First-principles data

With DFT (r2SCAN), we obtain for tetragonal KCN [#99] a net moment of 0.00 μB/atom. With r2SCAN+U, we obtain for triclinic Fe₂NbV₃(PO₄)₆ [#1] an effective density of valence states at 300 K of 8.8e+20 per cm³, a distance to the next valence band of its spin of 0.07 eV and a distance to the valence top of the other spin of 0.04 eV. Calculations on Pm-3m BaZrO3(100) on Fm-3m VN(100) with r2SCAN+rVV10 (remark: this method missed its lab check) yield a static permittivity of the film's bulk crystal along the normal of 50.1 and an electronic permittivity of the film's bulk crystal along the normal of 4.51. With r2SCAN+rVV10 with HSE06 band edges, we obtain for an orthorhombic Ge₂ON₂(100)/orthorhombic Au₂O₃(010) heterostructure a valence offset (film less substrate) of -0.55 eV and a conduction offset (film less substrate) of 1.41 eV. With DFT (r2SCAN), we obtain for the (012) surface plane of triclinic YScTe₂S₂ [#1] (remark: may be polar) a surface energy of 0.29 J/m2. With hybrid DFT (HSE06), we obtain for monoclinic FeSn(PO₄)₂ [#11] a sizes of the largest moments within atomic spheres (Fe) of 3.40 μB. Calculations on monoclinic Na₂Mn₂TiS₆ [#12] with DFT (r2SCAN) yield a net moment of 0.00 μB/atom. With DFT (r2SCAN), we obtain for orthorhombic NpPd₂Au₃ [#44] a field gradient Vzz (Pd) of -11.1 ×10²¹ V/m², a field gradient's asymmetry (Pd) of 0.04, a quadrupole coupling size (Pd) of 177 MHz and a highest NQR line (Pd) of 52.9 MHz. With r2SCAN+rVV10 shifted to the HSE06 gap, we obtain for CsNaCdSe2 [I-4m2] a calculated onset above band gap of 0.10 eV, an onset of direct absorption at 10 per μm of 3.32 eV, a direct absorption at 589 nm of 0.00 per μm and an efficiency of an ideal solar cell 0.5 μm thick by direct absorption of 15.2 %. With DFT (r2SCAN), we obtain for tetragonal La₅Sc₄Ge₄ [#87] a states at the Fermi level of 0.75 per eV per atom. With r2SCAN+rVV10 with HSE06 band edges, we obtain for a cubic BeSe(100)/cubic BeTe(110) heterostructure a valence offset (film less substrate) of -1.05 eV and a conduction offset (film less substrate) of -0.0942 eV. Calculations on the (111) surface plane of Heusler Cu₂TiIn (terminated by half a layer of In, with Cu beneath) with DFT (r2SCAN) yield an outer atoms move out from slab middle (In) of -0.18 Å. Calculations on LaZrAs [P4/nmm] with r2SCAN+rVV10 yield a bulk modulus of 80 GPa. With r2SCAN+rVV10 with HSE06 band edges, we obtain for a cubic ErSb(100)/cubic LiI(100) Schottky contact (remark: this method failed a lab check: a barrier's change between two metals on one substrate; 4f levels left out) an electron barrier of 2.24 eV and a hole barrier of 2.73 eV. With r2SCAN+rVV10, we obtain for La3CoBi [Pm-3m] a permittivity at 633 nm (ε1) of 5.3 and a permittivity at 633 nm (ε2) of 13. Calculations on tetragonal CaNi₄GeP₂ [#123] with DFT (r2SCAN) yield a states at the Fermi level per eV per atom of its element (Ca 3d) of 0.22, a states at the Fermi level per eV per atom of its element (Ni 3d) of 0.69, a states at the Fermi level per eV per atom of its element (Ge 4s) of 0.027, a states at the Fermi level per eV per atom of its element (Ge 4p) of 0.43 and a states at the Fermi level per eV per atom of its element (P 3p) of 0.29. Calculations on SrIrPdGa2 [P4/nmm] with DFT (r2SCAN) yield an elastic constant (C11) of 138 GPa, an elastic constant (C12) of 74.4 GPa, an elastic constant (C13) of 102 GPa, an elastic constant (C33) of 141 GPa, an elastic constant (C44) of 35.5 GPa and an elastic constant (C66) of 7.8 GPa. Calculations on Mo5RhAl2 [P-4m2] with SevenNet-0 (machine-learned potential) (remark: without LO-TO splitting) yield a top optical phonon of 309 cm-1. With rev-vdW-DF2, we obtain for a nanosheet of monoclinic ScTaS₄ [#10] (3L) a cleavage energy of 0.37 J/m2. With r2SCAN+rVV10, we obtain for tetragonal RbZnIn₂Br₅ [#140] an energy above hull of 0.0 meV/atom, a cohesive energy of 2.82 eV/atom and a density of 4.65 g/cm³. Calculations on Pb8Cd(BO3)6 [R-3] with DFT (r2SCAN) yield an electron Frohlich coupling of 6.61, a hole Frohlich coupling of 9.46 and a mean longitudinal polar phonon of 37 meV. With SCAN+rVV10, we obtain for La3AsO6 [R-3] a hole mass (harmonic mean over directions) of 2.552 m_e. With hybrid DFT (HSE06), we obtain for rhombohedral LuBiO₃ [#148] (2 GPa) a calculated smallest direct gap of 3.643 eV. With DFT (r2SCAN), we obtain for triclinic CaTiS₃ [#1] an electron density of states mass of 2.4 m_e, an effective density of conduction states at 300 K of 9.5e+19 per cm³, a distance to the next conduction band of 0.68 eV, a hole mass of 1.9 m_e, a hole density of states mass of 2.9 m_e and an effective density of valence states at 300 K of 1.2e+20 per cm³. Calculations on C16H20Cl2N4O4 [C2] with r2SCAN+rVV10 yield an energy above hull of 168 meV/atom, a cohesive energy of 4.77 eV/atom and a density of 1.52 g/cm³. Calculations on rhombohedral RhPt₂Sn₄ [#166] with DFT (r2SCAN) yield an elastic constant (C11) of 175 GPa, an elastic constant (C12) of 114 GPa, an elastic constant (C13) of 87.6 GPa, an elastic constant (C33) of 208 GPa, an elastic constant (C44) of 53.8 GPa and an elastic constant (C14) of 2.1 GPa. With r2SCAN0, we obtain for grossite CaAl₄O₇ an energy of formation of -3.38 eV/atom. Measurements on it find a formation enthalpy of -950.7 kcal/mol (298 K). With DFT (r2SCAN), we obtain for KSr2F6 [Immm] a field gradient Vzz (K) of 4.13 ×10²¹ V/m², a field gradient's asymmetry (K) of 0.29, a quadrupole coupling size (K) of 6.03 MHz, a highest NQR line (K) of 3.06 MHz, a field gradient Vzz (Sr) of -2.39 ×10²¹ V/m² and a field gradient's asymmetry (Sr) of 0.25. Calculations on Sn-119 Mossbauer data on monoclinic Mg₃GaSn₂ [#15] with DFT (r2SCAN) yield an isomer shift against CaSnO3 or SnO2 (Sn) of 2.38 mm/s, a quadrupole splitting (Sn) of -1.11 mm/s, a field gradient Vzz (Sn) of 13.2 ×10²¹ V/m² and a field gradient's asymmetry (Sn) of 0.28. With r2SCAN+U+rVV10, we obtain for trigonal Mn₃I₇Br [#156] a magnetisation of 0.41 T and a spin polarisation at Fermi level of 100 %. Calculations on a neutral Se vacancy in ScSiSe3 [R-3] (Se-rich) with r2SCAN+rVV10 yield a defect formation energy of 3.12 eV. With hybrid DFT (HSE06), we obtain for a P dopant on a Si site in tetragonal AgAlSiSe₄ [#82] a transition level above valence band (+1/0) of 1.70 eV, a transition level below conduction band (+1/0) of 1.24 eV, a transition level above valence band (0/-1) of 1.89 eV and a transition level below conduction band (0/-1) of 1.05 eV.